{"compound": "Fe₃Si", "space_group": "Pm-3m", "method": "MACE-MPA-0 (machine-learned potential)", "cell volume (Z = 1) [Å³]": 45.02, "volume per atom [Å³]": 11.25}
{"compound": "BaCrCl₄", "space_group": "I4₁/a", "method": "DFT (PBE)", "cell volume (Z = 4) [Å³]": 711.6}
{"compound": "B2Al4N3As3", "space_group": "P3m1", "method": "HSE06 hybrid DFT", "cell volume (Z = 1) [Å³]": 161.1}
{"compound": "KTl₃I₄", "space_group": "Cmmm", "method": "DFT (PBEsol)", "cell volume (16 atoms) [Å³]": 662.8}
{"compound": "Cd₂TeSe", "space_group": "P-4m2", "method": "r²SCAN+rVV10", "cell volume [Å³]": 125.6, "number of formula units Z": 1}
{"compound": "CaCoNiSi2", "space_group": "I-4m2", "method": "DFT (PBEsol)", "cell volume [Å³]": 146.5, "number of formula units Z": 2}
{"compound": "TiSi₂O₆", "space_group": "C2", "method": "rigid-ion Morse (force field)", "cell volume [Å³]": 258.5, "number of atoms in the cell": 18}
{"compound": "hexagonal PtSn", "method": "PET-MAD-S 1.6 (machine-learned potential)", "cell volume (Z = 2) [Å³]": 81.05, "volume per atom [Å³]": 20.26}